When ordered Cs1.5Na0.5Te in Cmcm (element: Cs) is calculated with PBEsol, harmonic, the ratio of the lowest phonon gap's upper edge to its lower (1 if there is no gap) by PBEsol is 1.6, the zero-point energy by PBEsol is 12.8 meV per atom, the vibrational entropy at 298 K by PBEsol is 170.7 J/(mol K), the mean frequency of Cs's vibrations by PBEsol is 48 cm⁻¹, the mean force constant of Cs by PBEsol is 20 N/m and the root-mean-square displacement of Cs along one axis at 0 K by PBEsol is 0.0556 Å. When Li2CrO4 in I-42d is calculated with PBEsol, harmonic, the ratio of the lowest phonon gap's upper edge to its lower (1 if there is no gap) by PBEsol is 1.12, the zero-point energy by PBEsol is 77.0 meV per atom, the vibrational entropy at 298 K by PBEsol is 126.7 J/(mol K) and the harmonic heat capacity at 298 K by PBEsol is 125.3 J/(mol K).